Computed values

Sr2Pt3Ge (R-3m) | DFT (r2SCAN) | Pt 5d PDOS per atom integrated over occupied states: 9.2 | centroid of the occupied Pt 5d PDOS (EF = 0): -3.35 eV | Ge 4s PDOS per atom integrated over occupied states: 1.6 | centroid of the occupied Ge 4s PDOS (EF = 0): -9.01 eV | Ge 4p PDOS per atom integrated over occupied states: 3.2 | centroid of the occupied Ge 4p PDOS (EF = 0): -3.62 eV
FeSi3 (C2/c) | DFT (r2SCAN) | E_f: -0.12 eV/atom
LaNiIr (#12) | DFT (r2SCAN) | La 5d PDOS per atom integrated over occupied states: 2.3 | centroid of the occupied La 5d PDOS (EF = 0): -2.73 eV | La 4f PDOS per atom integrated over occupied states: 0.2 | centroid of the occupied La 4f PDOS (EF = 0): -1.89 eV | Ni 3d PDOS per atom integrated over occupied states: 8.8 | centroid of the occupied Ni 3d PDOS (EF = 0): -1.85 eV
MgHfZrIn (#51), 1 + 1 superlattice | PET-OMAD-S (machine-learned potential) | E_f: -0.15 eV/atom
TaPt₂S₃Se₃ (#8) | HSE06+D3(BJ) | computed electronic band gap: 0.00 eV
Mn₂AlO₂F₃ (#2) | r2SCAN+U | density ρ: 3.75 g/cm³ | energy relative to competing phases: 73 meV/atom
Mo₂Ru₇Co (#156) | DFT (LDA) | mean density of states in a window of roughly ±0.2 eV centred on EF: 0.974 states/eV per atom | degree of spin polarisation around EF: -1.59 % | maximum local spin moment: 0.394 μB
Ag2Au4In (Cm) | DFT-PBEsol | E_f: -0.11 eV/atom